Simulation summary

CaYCd2 (Fm-3m) by DFT (r2SCAN) → electron-phonon interaction constant lambda 0.349, electronic mean free path ℓ at 300 K 7.634 nm